Computed values

According to r2SCAN+rVV10 with HSE06 band edges, Rb2PbCl6(100) (Fm-3m) on WO3(001) (P4/nmm) has a valence band step from WO3 to Rb2PbCl6 of 0.95 eV and a conduction band step from WO3 to Rb2PbCl6 of 1.56 eV.
According to r2SCAN+rVV10 with HSE06 band edges, CdSe(110) (F-43m) on Lu2O3(110) (Ia-3) has a valence band step from Lu2O3 to CdSe of 1.66 eV and a conduction band step from Lu2O3 to CdSe of -2.66 eV.